Calculations on SnZnSe<sub>2</sub> (R-3m, rhombohedral) with DFT (PBEsol) yield a unit cell volume (hexagonal axes) of 265.4 Å³, a number of atoms in the cell of 12 and a volume per atom of 22.11 Å³. With DFT (r2SCAN), we obtain for EuNi<sub>4</sub>Sb<sub>2</sub> (R-3m, rhombohedral) a conventional cell volume (hexagonal axes) of 365.7 Å³ and a number of atoms in the cell of 21. With r²SCAN+rVV10, we obtain for alpha-Cs2MoO4 (Pnma) a unit-cell volume of 624.4 Å³ and a number of formula units Z of 4. With DFT (LDA), we obtain for fcc nickel a cell volume of 40.15 Å³ and a number of atoms in the cell of 4. With HSE06+D3, we obtain for BiSb<sub>3</sub>S<sub>2</sub>Se<sub>2</sub>Te<sub>2</sub> (Pm, monoclinic) a volume of the unit cell of 286.2 Å³ and a number of atoms in the cell of 10. With DFT (r2SCAN), we obtain for Hf<sub>3</sub>InN (Pmmm, orthorhombic) a volume of the conventional unit cell of 89.91 Å³, a number of formula units Z of 1 and a volume per atom of 17.98 Å³. With HSE03, we obtain for ordered Sn<sub>0.5</sub>Ge<sub>2.5</sub>Pb (Cmm2, orthorhombic) a conventional cell volume of 461.4 Å³ and a number of atoms in the cell of 16. With r²SCAN+U+rVV10, we obtain for titanium(III) oxychloride (Pmmn, orthorhombic) a unit cell volume (Z = 2) of 102.7 Å³. With hybrid DFT (HSE06), we obtain for Pt<sub>7</sub>Sn (Fm-3m, cubic) a conventional cell volume (32 atoms) of 501.2 Å³. Calculations on NaLi2Y3S6 (C2/m) with PET-OMat-S (machine-learned potential) yield a cell volume V of 512.1 Å³, a number of formula units Z of 2 and a volume per atom of 21.34 Å³. With PET-MAD-S 1.6 (machine-learned potential), we obtain for copper dialuminide (Cmmm, orthorhombic) a unit cell volume of 169.3 Å³ and a number of atoms in the cell of 12. With DFT (r2SCAN), we obtain for TaVGeC (P63mc) a unit cell volume (8 atoms) of 103.9 Å³ and a volume per atom of 12.99 Å³. Calculations on In<sub>2</sub>AlNSb<sub>2</sub> (C2/m, monoclinic) with PET-MAD-S 1.6 (machine-learned potential) yield a conventional cell volume of 592.0 Å³ and a number of atoms in the cell of 24. Calculations on NbFeRuSn (F-43m, cubic) with DFT (r2SCAN) yield a cell volume (16 atoms) of 250.1 Å³ and a volume per atom of 15.63 Å³. Calculations on Mg<sub>3</sub>ZnO<sub>4</sub> (Cmmm, orthorhombic) with DFT (LDA) yield a unit-cell volume of 145.8 Å³, a number of formula units Z of 2 and a volume per atom of 9.111 Å³. Calculations on beta-mercury sulfide (F-43m, cubic) with LAK yield a unit-cell volume (8 atoms) of 221.3 Å³ and a volume per atom of 27.66 Å³. With r²SCAN+rVV10, we obtain for ThTi2O6 (C2/m) a volume of the unit cell of 230.0 Å³ and a number of atoms in the cell of 18. With MS-PBEl, we obtain for HfZnGa<sub>2</sub> (P4/mmm, tetragonal) a cell volume of 64.62 Å³, a number of atoms in the cell of 4 and a volume per atom of 16.16 Å³. With r²SCAN+D3(BJ), we obtain for CsRbK<sub>2</sub>Se<sub>2</sub> (P4mm, tetragonal) a unit cell volume of 225.8 Å³ and a number of atoms in the cell of 6. Calculations on copper(I) sulfide (P4<sub>3</sub>2<sub>1</sub>2, tetragonal) with DFT (r2SCAN) yield a unit-cell volume (12 atoms) of 174.2 Å³. With DFT (PBEsol), we obtain for CsCuCoS<sub>2</sub> (I-4m2, tetragonal) a unit cell volume (10 atoms) of 203.1 Å³. With DFT (r2SCAN), we obtain for PuCl3 (P63/m) a unit cell volume of 203.8 Å³, a number of formula units Z of 2 and a volume per atom of 25.48 Å³. Calculations on CdCu<sub>3</sub>O<sub>4</sub> (Cm, monoclinic) with PET-OMat-S (machine-learned potential) yield a conventional cell volume (Z = 4) of 407.8 Å³. Calculations on CrCoP2 (Pmc21) with DFT (r2SCAN) yield a conventional cell volume of 95.92 Å³ and a number of formula units Z of 2. Calculations on In<sub>18</sub>WN<sub>20</sub> (Pmn2<sub>1</sub>, orthorhombic) with DFT (r2SCAN) yield a unit cell volume (Z = 2) of 1231 Å³ and a volume per atom of 15.78 Å³. Calculations on clinopyroxene CaZnGe<sub>2</sub>O<sub>6</sub> with r²SCAN+SOC yield a unit cell volume (40 atoms) of 477.7 Å³. With PET-OMAD-S (machine-learned potential), we obtain for tungsten(VI) oxide (Pbcm, orthorhombic) a conventional cell volume of 223.0 Å³, a number of atoms in the cell of 16 and a volume per atom of 13.94 Å³. With hybrid DFT (HSE06), we obtain for Ba<sub>3</sub>MoN<sub>3</sub>H (P-6m2, hexagonal) a volume of the conventional unit cell of 158.7 Å³ and a number of atoms in the cell of 8. With AM05, we obtain for Ti3MoC3N (Amm2) a volume of the conventional unit cell of 156.3 Å³, a number of atoms in the cell of 16 and a volume per atom of 9.766 Å³. With DFT (r2SCAN), we obtain for Y3PbB (Pm-3m) a unit cell volume of 128.2 Å³, a number of formula units Z of 1 and a volume per atom of 25.65 Å³. With PET-MAD-S 1.6 (machine-learned potential), we obtain for HfTiGe (P4/nmm, tetragonal) a unit cell volume of 106.3 Å³ and a number of formula units Z of 2. Calculations on COF<sub>2</sub> (P-42<sub>1</sub>m, tetragonal) with r²SCAN+rVV10 yield a cell volume V (Z = 2) of 109.2 Å³.